First-principles data

crystal, symmetry, functional, distance to the next valence band [eV]
Sb6O13, P21/m, r2SCAN, 0.20
rhombohedral SrIn2SnO6, No. 146, r2SCAN, 0.06
tetragonal CuIn3P2Te2, No. 115, r²SCAN+rVV10, 0.00
triclinic C24H22O4, No. 2, r²SCAN+rVV10, 0.07
monoclinic BaGeAs2, No. 15, r²SCAN+rVV10, 0.00
monoclinic Sr2YAgSe4, No. 10, r²SCAN+rVV10, 0.39
rhombohedral Li3PtIn3O8, No. 166, r2SCAN, 0.00
tetragonal LiAgBr2, No. 115, r²SCAN+rVV10, 0.00
tetragonal MgGa2S4, No. 111, r2SCAN, 0.00
SmMo2O7F, P2/c, r2SCAN, 0.00
trigonal Rb3BaMg2H9, No. 164, r2SCAN, 0.40
LuOAt, P4/nmm, r²SCAN+rVV10, 0.00